DFT results

[SevenNet-l3i5 (machine-learned potential)] SiPb (P6_3mc, hexagonal): cell volume V (4 atoms) = 128.2 Å³, volume per atom = 32.05 Å³
[EAM (force field)] Ti5Mo4Al (P4/mmm, tetragonal): cell volume V = 166.7 Å³, number of formula units Z = 1, volume per atom = 16.67 Å³
[DFT (r2SCAN)] chalcopyrite cadmium silicon diarsenide (I-42d, tetragonal): cell volume V = 383.5 Å³, number of atoms in the cell = 16
[DFT (r2SCAN)] Ir5Pt (P4/mmm, tetragonal): cell volume V (Z = 1) = 86.83 Å³, volume per atom = 14.47 Å³
[DFT (r2SCAN)] ScCu4Sn (F-43m, cubic): cell volume V (Z = 4) = 350.6 Å³, volume per atom = 14.61 Å³
[DFT (r2SCAN)] Cs2ZnSn3Se8 (P212121): cell volume V (56 atoms) = 1922 Å³, volume per atom = 34.32 Å³
[DFT (r2SCAN)] langasite-type Ba3Zn3(TeO6)(PO4)2: cell volume V (Z = 1) = 330.1 Å³
[DFT (r2SCAN)] Na2CaP4O12 (P4/nbm): cell volume V (38 atoms) = 460.6 Å³, volume per atom = 12.12 Å³